DFT results

Compound & Symmetry & Functional & Remark & Bulk over shear modulus & Longitudinal sound speed [km/s] & Transverse sound speed [km/s] & Mean sound speed [km/s] & Debye temperature [K] & Minimum lattice thermal conductivity [W/(m K)] \\
\hline
HgZnSe2 & No. 31 & r2SCAN+rVV10 & - & 3.01 & 3.50 & 1.68 & 1.89 & 191 & 0.44 \\
Tm3Co2Ge4 & C2/m & r²SCAN & metallic, and in good metals electrons carry most of the heat & 1.68 & 4.47 & 2.58 & 2.86 & 325 & 0.78 \\
Mg2RhBi & No. 123 & r²SCAN & metallic, and in good metals electrons carry most of the heat & 3.52 & 3.41 & 1.55 & 1.75 & 190 & 0.48 \\
Ti2MoRh & No. 123 & r²SCAN & metallic, and in good metals electrons carry most of the heat & 2.42 & 6.15 & 3.17 & 3.55 & 428 & 1.1 \\
Zn3GaB6PO12 & No. 160 & r²SCAN & - & 2.01 & 8.90 & 4.87 & 5.43 & 760 & 2.3 \\
CaSc2Ga3 & No. 123 & r²SCAN & metallic, and in good metals electrons carry most of the heat & 1.97 & 4.85 & 2.67 & 2.97 & 324 & 0.76 \\
CaNi2Ir3 & P6/mmm & r²SCAN & metallic, and in good metals electrons carry most of the heat & 2.26 & 5.02 & 2.65 & 2.96 & 352 & 0.92 \\
Sc5CBi2Sb & No. 123 & r²SCAN & metallic, and in good metals electrons carry most of the heat & 1.76 & 4.60 & 2.62 & 2.91 & 306 & 0.68 \\